At the r2SCAN level, the Fe3Ni3B2 (102) surface (#4) shows a vacuum work function of 4.7 eV.

According to r2SCAN, BaSr4Ca3 (#123) has a Bader volume averaged over Ba sites of 49.7 Å3, a Bader volume averaged over Sr sites of 37.6 Å3 and a Bader volume averaged over Ca sites of 71.4 Å3.

At the r2SCAN level, the HgZn2Be3Te6 (130) surface (#26) shows a surface energy per unit area of 0.3 J/m².

According to r2SCAN, AgPdInO4 (#74) (at 300 kelvin) has a cubic anharmonic force as a percentage of the harmonic force at classical thermal displacements of 16, a percent of heat-carrying phonon scattering due to four-phonon processes of 8 and a percentage of lattice thermal conductivity from wave-like tunnelling of 7.

According to r²SCAN+rVV10, RbAg2ThCl8 (#2) has a computed electronic band gap of 0.2 eV.

At the r²SCAN+U level, 9R-CsNiF3 (remark: without LO-TO splitting) shows a maximum zone-center phonon frequency (no LO-TO splitting) of 459 cm^-1.

At the r2SCAN level, ZrTiAs (I4/mmm) shows an average net Bader charge per Zr atom of 1.24 e, an average net Bader charge per Ti atom of 0.71 e and an average net Bader charge per As atom of -1.95 e.

At the HSE06 level, CsSrMoF6 (#74) shows a computed smallest direct gap of 3.86 eV.

At the r²SCAN+rVV10 level, CeBr2 (#160) shows an on-site magnetic moment m_Ce of 1.37 Bohr magnetons.

According to r2SCAN, Sr3Sc(BO3)3 (#148) has a maximum directional lattice thermal conductivity at 300 K from the Boltzmann transport equation with r2SCAN of 2.34 W m-1 K-1.

At the r²SCAN+U level, Rb3UF7 (#8) shows a computed electronic band gap of 2.0 eV.

At the r²SCAN+U level, Na2BiCrF8 (#65) shows a magnetisation μ0M of 0.20 T.